Computed values

1. enargite Cu3AsS4: r2SCAN+SOC (remark: The undoped crystal's own electrons and holes change the coefficient by 10 μV/K or more up to 10¹⁸ per cm³ at 300 K, up to 10²⁰ at 600 K and up to 10²⁰ at 900 K, and the second set's often at heavier doping and lower temperature too. Those values, of which some even have their sign reversed, hang on the gap, and on giving electrons and holes the same relaxation time. r2SCAN usually makes a gap too narrow. HSE06 gives these bands a gap of 0.94 eV) a-axis electrical conductivity per relaxation time σ/τ of the undoped material at 300 K 0.063 ×10¹⁸ per Ω m s, a-axis electrical conductivity per relaxation time σ/τ of the undoped material at 600 K 0.94 ×10¹⁸ per Ω m s, a-axis electrical conductivity per relaxation time σ/τ of the undoped material at 900 K 3.6 ×10¹⁸ per Ω m s, intrinsic electrical conductivity in the b direction divided by the relaxation time at 300 K 0.051 ×10¹⁸ per Ω m s, intrinsic electrical conductivity in the b direction divided by the relaxation time at 600 K 0.55 ×10¹⁸ per Ω m s, intrinsic electrical conductivity in the b direction divided by the relaxation time at 900 K 1.7 ×10¹⁸ per Ω m s
2. tetragonal MgMnGaO4 (P4122, No. 91): r2SCAN+U energy above hull (E_hull) 33 meV/atom, density ρ 4.75 g/cm^3
3. trigonal ordered Ge0.125Si0.875O2 (P3121, No. 152): r²SCAN rms displacement of Ge along c at 298 K 0.075 Å, root-mean-square displacement of germanium perpendicular to the c axis at 298 K 0.079 Å, rms displacement of Si along c at 298 K 0.073 Å, root-mean-square displacement of silicon perpendicular to the c axis at 298 K 0.077 Å, rms displacement of O along c at 298 K 0.104 Å, root-mean-square displacement of oxygen perpendicular to the c axis at 298 K 0.107 Å
4. CsCuF3 (P4/mbm): HSE06 calculated band gap 3.73 eV